Calculated properties

AuZrHf (space group P4/mmm); r2SCAN meta-GGA; shortest Hf–Au bond length 2.96 Å; shortest Zr–Au bond length 2.99 Å
C8H12O2S (space group P21); r2SCAN+rVV10; shortest C–H bond length 1.08 Å; nearest-neighbour spacing d(C–C) 1.34 Å; shortest O–S bond length 1.45 Å
FeSc$_2$GeSi (space group C2/m); r2SCAN meta-GGA; shortest Fe–Ge bond length 2.34 Å; shortest Fe–Si bond length 2.38 Å; shortest Sc–Ge bond length 2.77 Å; shortest Sc–Si bond length 2.77 Å
Pt$_4$PdSr (space group P-6m2); r2SCAN meta-GGA; shortest Pd–Pt bond length 2.69 Å; nearest-neighbour spacing d(Pt–Pt) 2.69 Å; shortest Sr–Pd bond length 3.13 Å
WNi12Sn3 (space group P4/mmm); r2SCAN meta-GGA; nearest-neighbour spacing d(Ni–Ni) 2.50 Å; shortest W–Ni bond length 2.50 Å; shortest Ni–Sn bond length 2.58 Å
Ca3MgCu3 (space group Cmcm); r2SCAN meta-GGA; nearest-neighbour spacing d(Cu–Cu) 2.46 Å; shortest Mg–Cu bond length 2.73 Å; shortest Ca–Cu bond length 2.99 Å
La6C2NS3 (space group C2/m); r2SCAN meta-GGA; shortest La–N bond length 2.70 Å; shortest La–C bond length 2.72 Å; shortest La–S bond length 2.99 Å
Sn$_2$NiSr$_2$ (space group C2/m); r2SCAN meta-GGA; shortest Ni–Sn bond length 2.61 Å; shortest Sr–Sn bond length 3.32 Å
Cd2O(OH)2 (space group P-3m1); r2SCAN+rVV10; shortest O–H bond length 0.96 Å; shortest Cd–O bond length 2.28 Å
OsScBaO$_6$ (space group P312); r2SCAN meta-GGA; shortest Os–O bond length 1.88 Å; shortest Sc–O bond length 2.09 Å; shortest Ba–O bond length 2.70 Å
BiNbHf$_2$ (space group P4/mmm); r2SCAN meta-GGA; shortest Hf–Nb bond length 3.00 Å; shortest Hf–Bi bond length 3.09 Å
Cd3Te2S (space group P3m1); r2SCAN+rVV10; shortest Cd–S bond length 2.53 Å; shortest Cd–Te bond length 2.78 Å
HfNa$_2$Te$_2$S (space group C2/m); r2SCAN+rVV10; shortest Hf–S bond length 2.53 Å; shortest Hf–Te bond length 2.89 Å; shortest Na–S bond length 2.97 Å; shortest Na–Te bond length 3.06 Å
GaY$_6$Te$_3$Se$_2$ (space group C2/m); r2SCAN+rVV10; shortest Y–Ga bond length 2.82 Å; shortest Y–Se bond length 2.91 Å; shortest Y–Te bond length 3.09 Å
Sn$_2$Al$_2$Sr$_3$ (space group Immm); r2SCAN meta-GGA; nearest-neighbour spacing d(Al–Al) 2.52 Å; shortest Al–Sn bond length 2.73 Å; shortest Sr–Al bond length 3.44 Å
TiPaBr$_6$ (space group C2/m); r2SCAN+U+rVV10; shortest Ti–Br bond length 2.70 Å; shortest Pa–Br bond length 2.79 Å